Computed values

- K$_{2}$CuMnSe$_{4}$ (Fddd, #70): r2SCAN+rVV10 net moment 0.25 μB/atom
- hexagonal TmNi2Al3 (P6/mmm): r²SCAN (remark: 4f moments left out) net moment 0.00 μB/atom
- C5H5NSe3 (P-1), on the lattice of C5H5NTe3: rVV10 (remark: without LO-TO splitting) top optical phonon 3080 cm-1
- KCrO3Cl (P21/c): r²SCAN energy above hull 9 meV/atom, cohesive energy 4.23 eV/atom, density 2.55 g/cm³; vs observed: density 2.497 g/cm³ (312 K)
- MoP(10-11) (P-6m2) covered by NbAs(103) (I4$_{1}$md): r2SCAN+rVV10 work of separation 2.69 J/m², shortest distance across 2.47 Å, contact potential 0.55 eV
- LaY$_{2}$P (R-3m, #166): r2SCAN+rVV10 permittivity at 633 nm (ε1) -2.4, permittivity at 633 nm (ε2) 9.6
- Ca$_{3}$SnSi$_{2}$O$_{9}$ (P2$_{1}$/c, #14): r²SCAN bulk over shear modulus 1.93, longitudinal sound speed 7.28 km/s, transverse sound speed 4.03 km/s, mean sound speed 4.49 km/s, Debye temperature 571 K, minimum lattice thermal conductivity 1.6 W/(m K)
- ordered BaTe$_{0.5}$Se$_{2.5}$ (Cm, #8), n-type carriers: HSE06 + SOC highest power factor over relaxation time (with a coefficient of at least 100 microvolt per K, 300 K) 4.6 ×10¹⁰ W/(m K² s), highest power factor over relaxation time (with a coefficient of at least 100 microvolt per K, 600 K) 54 ×10¹⁰ W/(m K² s)
- La$_{3}$FeC$_{4}$ (C2/m, #12): r²SCAN electrons per atom (filled shells, La 5d) 2.0, band centre from the Fermi level (filled shells, La 5d) -2.56 eV, electrons per atom (filled shells, La 4f) 0.2, band centre from the Fermi level (filled shells, La 4f) -1.97 eV, electrons per atom (filled shells, Fe 3d) 6.8, band centre from the Fermi level (filled shells, Fe 3d) -1.90 eV
- Ni$_{5}$AuAl$_{6}$ (Cmmm, #65): r²SCAN plasma frequency 6.72 eV, rms Fermi velocity 7.96 ×10⁵ m/s, resistivity times mean free path 8.89 ×10⁻¹⁶ Ω m², lowest plasma frequency 6.64 eV, highest plasma frequency 6.83 eV, resistivity times mean free path along best axis 8.65 ×10⁻¹⁶ Ω m²
- C$_{12}$H$_{5}$Cl$_{2}$N$_{5}$O$_{7}$ (P-1, #2): HSE calculated band gap 3.05 eV
- Pd$_{8}$Si$_{2}$S (P-1, #2): r2SCAN+D3(BJ) density of states within about 0.4 eV of the Fermi level 0.392 states/eV per atom